Simulation summary

BEEF-vdW run on AuK₄I₂Cl (space group Imma, no. 74) (remark: doubtful: it includes the strain energy of another functional's geometry) finished: energy relative to the ordered P1̄ structure = -4.659 meV per atom